compound, space group, theory, result
TaLu₂YO₇, Cmcm, SevenNet-l3i5 (machine-learned potential), cell volume 569.4 Å³; number of atoms in the cell 44; volume per atom 12.94 Å³
KBa3SrBi3, P6322, r2SCAN+rVV10, cell volume V 684.2 Å³; number of atoms in the cell 16; volume per atom 42.76 Å³
ZrNiTe, F4̄3m, DFT-PBEsol, volume of the unit cell 228.7 Å³; number of atoms in the cell 12; volume per atom 19.06 Å³
InAlSe3, C2/m, HSE06+D3(BJ), unit cell volume 505.4 Å³; number of atoms in the cell 20; volume per atom 25.27 Å³